Calculated properties

## Fe6Co in R-3m
PBEsol results
average phonon-limited current spin polarization: 34 %
maximum spin polarization of the phonon-limited current over all directions: 34 %
magnitude of the mean phonon-limited current spin polarization: 34 %
minimum eigenvalue of the electron-phonon resistivity tensor ρ_e-ph at 300 K: 6.71 μΩ-cm